orthorhombic Li₃Ag₂ in Cmcm, #63 by r2SCAN+rVV10 -> conventional cell volume (20 atoms) 319.6 Å³, volume per atom 15.98 Å³
tetragonal KHI₂ in I4/mcm, #140 by r2SCAN+rVV10 -> conventional cell volume 532.0 Å³, number of atoms in the cell 16
trigonal Zr₂O in P3̄m1, #164 by WC -> conventional cell volume (3 atoms) 47.10 Å³
tetragonal Mo₆SnPb in P4/mmm, #123 by PET-MAD-S 1.6 (machine-learned potential) -> conventional cell volume 135.5 Å³, number of formula units Z 1
hexagonal CoPtNi in P6̄m2, #187 by MACE-MPA-0 (machine-learned potential) -> conventional cell volume (Z = 1) 38.27 Å³
MgZn3Si4O12 in C2 by DFT (r2SCAN) -> conventional cell volume 556.8 Å³, number of atoms in the cell 40, volume per atom 13.92 Å³
tetragonal YNi₄As₂ in P4₂/mnm, #136 by MACE-MPA-0 (machine-learned potential) -> conventional cell volume 199.5 Å³, number of formula units Z 2
orthorhombic BaSi₆ON₈ in Imm2, #44 by DFT (r2SCAN) -> conventional cell volume 382.1 Å³, number of atoms in the cell 32
trigonal Sc₃YIn₂Ga₃P₉ in P31m, #157 by DFT-PBEsol -> conventional cell volume (18 atoms) 336.1 Å³
orthorhombic zinc tin nitride in Pna2₁, #33 by r2SCAN+rVV10 -> conventional cell volume (Z = 4) 213.6 Å³, volume per atom 13.35 Å³
rhombohedral InGa₄Al₂As₇ in R3m, #160 by DFT (r2SCAN) -> conventional cell volume (hexagonal axes, 42 atoms) 991.1 Å³, volume per atom 23.60 Å³
tetragonal Ca₄GeTeSe₄ in I4/m, #87 by PET-OMAD-S (machine-learned potential) -> conventional cell volume 514.6 Å³, number of formula units Z 2
RbSbO2 in C2/c by r2SCAN+rVV10 -> conventional cell volume 324.3 Å³, number of formula units Z 4
Ta2MoC3 in C2/m by DFT-PBEsol -> conventional cell volume (24 atoms) 257.1 Å³
Heusler Co₂MnGa by hybrid DFT (HSE06) (remark: doubtful) -> conventional cell volume 217.2 Å³, number of formula units Z 4, volume per atom 13.57 Å³
orthorhombic HfNi₅ in Cmmm, #65 by MACE-MPA-0 (machine-learned potential) -> conventional cell volume (12 atoms) 147.5 Å³, volume per atom 12.29 Å³